DFT results

Task: estimate the r2SCAN+U+rVV10 result for MnWO4(SeO3) [P-3, no. 147].
Answer: conventional cell volume 759.6 Å³ and number of atoms in the cell 60

Task: estimate the DFT (LDA) result for TaNiGe [Imm2, no. 44].
Answer: conventional cell volume 163.6 Å³ and number of atoms in the cell 12

Task: estimate the DFT-PBE result for Ga2Al2N3P [P3m1, no. 156].
Answer: conventional cell volume 105.4 Å³ and number of atoms in the cell 8

Task: estimate the DFT-r2SCAN result for BaAg4Ga2 [I4/mmm, no. 139].
Answer: conventional cell volume 290.8 Å³, number of atoms in the cell 14 and volume per atom 20.77 Å³

Task: estimate the DFT-r2SCAN result for Sc2TaC2N [P-3m1, no. 164].
Answer: conventional cell volume 69.60 Å³, number of formula units Z 1 and volume per atom 11.60 Å³

Q: What does DFT-r2SCAN give for Al4NAs2Sb [Pmm2, no. 25]?
A: The conventional cell volume is 161.4 Å³ and the number of atoms in the cell is 8.

Task: estimate the r2SCAN+D3(BJ) result for n-butane (C4H10) (remark: doubtful: two programs disagree under rVV10).
Answer: conventional cell volume 210.1 Å³ and number of atoms in the cell 28

Q: What does rSCAN give for Sc2TeN [P4/mmm, no. 123]?
A: The conventional cell volume is 76.10 Å³ and the number of formula units Z is 1.